First-principles data

Calculations on Zn8P2SeS3Br2 (space group P-4) with HSE06 yield a volume of the unit cell of 354.2 Å³ and a number of formula units Z of 1.

Calculations on Zn2PCl (space group P-4m2) with LDA yield a unit cell volume (Z = 1) of 92.36 Å³ and a volume per atom of 23.09 Å³.

Calculations on AlMg15Te8Se8 (space group Cm) with HSEsol yield a volume of the unit cell of 3739 Å³ and a number of formula units Z of 4.

With TPSS, we obtain for Nb2GeC MAX phase (space group P6_3/mmc) a cell volume (Z = 2) of 116.0 Å³.

Calculations on C13H13FO4S (space group P-1) with r2SCAN+rVV10 yield a cell volume V (64 atoms) of 619.5 Å³ and a volume per atom of 9.680 Å³.

Calculations on Cs4BiBr3 (space group C2/m) with HSE06+D3 yield a conventional cell volume (32 atoms) of 1278 Å³.

With r2SCAN+rVV10, we obtain for In8As7P (space group F-43m) a cell volume of 1777 Å³, a number of atoms in the cell of 64 and a volume per atom of 27.77 Å³.

With TM, we obtain for AlGa3As2Sb2 (space group Pmm2) a volume of the conventional unit cell of 203.9 Å³ and a number of formula units Z of 1.

With r²SCAN, we obtain for Pt3La (space group Pm-3m) a volume of the conventional unit cell of 74.84 Å³ and a number of atoms in the cell of 4.

With r²SCAN, we obtain for HfInAuO5 (space group R3m) a cell volume V (hexagonal axes) of 298.8 Å³, a number of atoms in the cell of 24 and a volume per atom of 12.45 Å³.

Calculations on Ni2PtRu2Si10 (space group R3m) with PBEsol yield a unit cell volume (hexagonal axes, 45 atoms) of 644.3 Å³.

With r2SCAN+rVV10, we obtain for ScSb3Te6 (space group R-3m) a conventional cell volume (hexagonal axes, Z = 6) of 1943 Å³.